Simulation summary

KGdSe2 (No. 166) | r2SCAN+rVV10 | Curie Weiss temperature -10 K
Na3Cd2RuO6 (C2/m) | r2SCAN | Curie Weiss temperature -196 K
RbLiRhCl6 (No. 5) | r2SCAN+rVV10 | Curie Weiss temperature -59 K
NbCoB2 (No. 62) | r2SCAN | Curie Weiss temperature 385 K
C8H16HgMnN12S8 (No. 82) | r2SCAN+rVV10 | Curie Weiss temperature -2.1 K
Na6NiF8 (No. 225) | r2SCAN+U | Curie Weiss temperature -1.1 K
BaMgVF6 (No. 163) | r2SCAN+U | Curie Weiss temperature -0.85 K
Sr3Mn2TiO9 (No. 164) | r2SCAN | Curie Weiss temperature -337 K | magnon bandwidth 35 meV | fastest magnon speed 17 km/s
K2NbBr2Cl4 (No. 12) | r2SCAN+rVV10 | Curie Weiss temperature 2.7 K
CsFeInF6 (No. 5) | r2SCAN+U | Curie Weiss temperature -0.43 K
ZnNiF4 (Cmmm) | r2SCAN+U | Curie Weiss temperature -7.8 K
C18H14CuN8O8S2 (No. 2) | r2SCAN+rVV10 | Curie Weiss temperature -0.77 K
Cs3Mn2I8 (No. 166) | r2SCAN | Curie Weiss temperature 163 K
Hf4CuGe (No. 97) | r2SCAN | Curie Weiss temperature 19 K
KFeGaF6 (No. 15) | r2SCAN+U | Curie Weiss temperature -0.19 K
BaFeSi4O10 (No. 129) | r2SCAN+U | Curie Weiss temperature 0.26 K
Ca2NbVO6 (No. 14) | r2SCAN+U | Curie Weiss temperature -29 K
HfAgAu (I4mm) | r2SCAN | Curie Weiss temperature 90 K
Mg7FeSi4O16 (No. 2) | r2SCAN+U | Curie Weiss temperature -2.5 K
Sr3Mn4O12 (P-3m1) | r2SCAN | Curie Weiss temperature -53 K
agmantinite (Ag2MnSnS4) | r2SCAN | Curie Weiss temperature -34 K
Rb2Cr2TiSe6 (C2/m) | r2SCAN+rVV10 | Curie Weiss temperature 116 K
Cu2FeSiSe4 (No. 121) | r2SCAN | Curie Weiss temperature -81 K
vanadium dibromide (No. 164) | r2SCAN+U+rVV10 | Curie Weiss temperature -123 K [measured: Curie-Weiss temperature = -335 K (CdI2 type, magnetic susceptibility)]